aluminum potassium sulfate in C2/m by DFT (r2SCAN) -> hole effective mass along the b axis 1.4 m₀, hole effective mass along a direction 11° from [10−1] 3.8 m₀, hole effective mass along a direction 10° from [101] 32 m₀
YOF in Pnma, S on F's site by r2SCAN with HSE06 band edges (remark: further charges may be stable) -> zero-phonon line for electron capture in charge state 0 4.74 eV, Franck–Condon relaxation energy on electron trapping by the 0 charge state 1.53 eV, avg. phonon energy (e⁻ capture at q = 0) 51 meV, lower bound on the HR factor for electron capture at charge 0 29.8, photoluminescence peak energy for radiative recombination of a conduction-band electron with the defect in charge state 0 3.21 eV